Calculated properties

At the r2SCAN + spin-orbit coupling level, holes in zinc oxysulphate (Zn3O(SO4)2) in No. 11 shows a Seebeck coefficient at 300 K (doping 1e+18 per cm³) of 618 μV/K, a Seebeck coefficient at 300 K (doping 1e+19 per cm³) of 420 μV/K, a Seebeck coefficient at 300 K (doping 1e+20 per cm³) of 229 μV/K and a Seebeck coefficient at 300 K (doping 1e+21 per cm³) of 72 μV/K.

According to DFT-HSE06, a randomly mixed alloy of B0.625Al0.375N in No. 194 (remark: The cell didn't keep the structure that is given, since its atoms lie 0.38 Å (rms) from their sites, so its values are those of a distorted form) has a calculated band gap with spin-orbit coupling of 4.41 eV.